Computed values

| crystal | space group | functional | result |
|---|---|---|---|
| triclinic AgPI₃ | P1̄ | r²SCAN+rVV10 | energy above hull 50 meV/atom; cohesive energy 2.31 eV/atom; density 4.71 g/cm³; formation energy with spin-orbit coupling -0.089 eV/atom |
| rhombohedral Ra₂SbCl | R3̄m | r²SCAN+rVV10 | energy above hull 39 meV/atom; cohesive energy 3.68 eV/atom; density 5.99 g/cm³; formation energy with spin-orbit coupling -1.815 eV/atom |
| triclinic CsNpSn₂Br₈ | P1̄ | r²SCAN+rVV10 | energy above hull 91 meV/atom; cohesive energy 3.39 eV/atom; density 4.66 g/cm³; formation energy with spin-orbit coupling -1.320 eV/atom |
| rhombohedral Nb₃AsP₆O₂₄ | R3 | DFT-r2SCAN | energy above hull 0.0 meV/atom; cohesive energy 5.70 eV/atom; density 3.17 g/cm³ |
| cubic PtSnTe | P2₁3 | DFT-r2SCAN | energy above hull 14 meV/atom; cohesive energy 4.29 eV/atom; density 10.46 g/cm³; formation energy with spin-orbit coupling -0.532 eV/atom |
| monoclinic C₁₄H₁₄N₄O₇ | P2₁ | r²SCAN+rVV10 | energy above hull 372 meV/atom; cohesive energy 4.85 eV/atom; density 1.58 g/cm³ |
| monoclinic Li₄Fe₃Cr₃Nb₂O₁₆ | Cm | r²SCAN+U | energy above hull 28 meV/atom; density 4.57 g/cm³ |
| C4H12N6O4S2 | C2/c | r²SCAN+rVV10 | energy above hull 149 meV/atom; cohesive energy 4.19 eV/atom; density 1.70 g/cm³ |
| monoclinic TlCrAsO₆ | C2 | DFT-r2SCAN | energy above hull 35 meV/atom; cohesive energy 4.29 eV/atom; density 7.08 g/cm³; formation energy with spin-orbit coupling -1.448 eV/atom |
| orthorhombic Cs₂TeO₄ | Pnma | DFT-r2SCAN | energy above hull 0.0 meV/atom; cohesive energy 3.67 eV/atom; density 4.54 g/cm³; formation energy with spin-orbit coupling -1.522 eV/atom |
| KZnNpSe3 | Cmcm | r²SCAN+rVV10 | energy above hull 24 meV/atom; cohesive energy 4.06 eV/atom; density 5.72 g/cm³; formation energy with spin-orbit coupling -1.389 eV/atom |
| monoclinic YbPu(PO₄)₂ | C2 | DFT-r2SCAN | energy above hull 9 meV/atom; cohesive energy 5.98 eV/atom; density 6.80 g/cm³; formation energy with spin-orbit coupling -3.084 eV/atom |